First-principles data

Ti$_{3}$VTe$_{6}$ [R-3] was studied in r²SCAN+rVV10, where its total spin moment equals 4.91 μB per formula unit.
MnRh$_{2}$Ga$_{4}$ [P4/mmm] was studied in DFT-LDA, where its net moment per formula unit equals 0.00 μB.
PtNi$_{4}$ [I4/m] was studied in r2SCAN meta-GGA, where its magnetic moment per formula unit equals 3.49 μB.
FeNiO$_{2}$ [P4/mmm] was studied in DFT (PBEsol) (remark: another spin order may be lower), where its net moment per formula unit equals 5.61 μB.
Within HSE03, Au2Ni4MnMgN2 [I4/mmm, No. 139] (remark: not the ground state) is found to have a net magnetic moment of 5.57 μB per formula unit.
LuCo$_{4}$B [P6/mmm] was studied in r2SCAN meta-GGA, where its M$_{tot}$ per f.u. equals 4.80 μB.
Within r2SCAN meta-GGA, Fr$_{5}$Cu$_{4}$O$_{7}$(O$_{2}$) [P1] (remark: the magnetic order is undecided) is found to have a total spin moment of 1.00 μB per formula unit.
Within r²SCAN+rVV10, NiCrTe$_{4}$ [C2/m] is found to have a net magnetic moment of 0.00 μB/formula unit.
AlFeO$_{3}$ [Amm2] was studied in r2SCAN meta-GGA (remark: not the ground state), where its net magnetic moment equals 5.00 μB per formula unit.
Within r²SCAN+rVV10, Na$_{3}$AsSe$_{3}$ [P2$_{1}$3] is found to have a net magnetic moment of 0.00 μB per formula unit.
L12 Pd3Fe [Pm-3m] was studied in SCAN, where its total magnetic moment equals 4.43 μB per formula unit.
Within r2SCAN meta-GGA, BeB$_{2}$C$_{2}$ [Pbcm] is found to have a total spin moment of 0.00 μB/formula unit.
Ba$_{3}$PdAs$_{2}$ [R-3m] was studied in r2SCAN meta-GGA, where its net magnetic moment equals 0.00 μB/formula unit.
Ag$_{3}$Zr$_{2}$F$_{14}$ [P-1] was studied in r2SCAN meta-GGA, where its magnetic moment equals 0.00 μB per formula unit.
Within r2SCAN meta-GGA, CaZr$_{3}$Co$_{2}$Si$_{4}$ [Cm] (remark: the magnetic order is undecided) is found to have a magnetic moment of 0.00 μB/formula unit.
Sn$_{3}$O$_{2}$ [C222$_{1}$] was studied in r²SCAN+rVV10, where its total spin moment per formula unit equals 0.00 μB.
Ba$_{4}$In$_{3}$Ga [Pmm2] was studied in r2SCAN meta-GGA, where its net moment equals 0.00 μB/formula unit.
Within r²SCAN+rVV10, rock-salt GaTe [Fm-3m] is found to have a magnetic moment of 0.00 μB/formula unit.
NbNi$_{15}$Si$_{24}$ [P3m1] was studied in r2SCAN meta-GGA, where its total spin moment per formula unit equals 0.00 μB.
LaZnSnAs [I4/mmm] was studied in r²SCAN+rVV10, where its total spin moment equals 0.00 μB/formula unit.
SrPdO$_{3}$ [P6$_{3}$cm] was studied in r²SCAN+rVV10, where its magnetic moment equals 0.00 μB per formula unit.
Li7CuGa2 [Imma] was studied in DFT (PBE), where its net moment per formula unit equals 0.00 μB.
Within r2SCAN meta-GGA, Ca$_{2}$AgSi$_{2}$ [C2/m] is found to have a net magnetic moment of 0.00 μB per formula unit.
Within r²SCAN+rVV10, RbAuI2Br [C2/m] is found to have a net magnetic moment of 0.00 μB per formula unit.
Within r2SCAN meta-GGA, BaY$_{2}$Mg$_{2}$C$_{3}$ [P4/mmm] (remark: the magnetic order is undecided) is found to have a total spin moment per formula unit of 0.19 μB.
NdB6 [Pm-3m] was studied in DFT (PBEsol) (remark: 4f moments left out), where its total spin moment equals 0.00 μB per formula unit.
FeMoO4Cl [P4/nmm] was studied in r²SCAN+U, where its magnetic moment equals 0.00 μB/formula unit.
Within r2SCAN meta-GGA, Ho2MgTiO6 [P21/m] (remark: 4f moments left out) is found to have a magnetic moment of 0.00 μB per formula unit.
VTe$_{4}$ [P4/nbm] was studied in r2SCAN meta-GGA (remark: other calculations of this phase find no net moment), where its magnetic moment per formula unit equals 1.22 μB.
Within r2SCAN meta-GGA, Sr$_{2}$TaO$_{3}$N [Immm] is found to have a total spin moment per formula unit of 0.00 μB.
Within r²SCAN+U, CoV3O9 [C2/c] is found to have a magnetic moment per formula unit of 0.00 μB.
Within DFT (PBEsol), W$_{2}$ReSi$_{6}$ [Immm] is found to have a total magnetic moment per formula unit of 0.00 μB.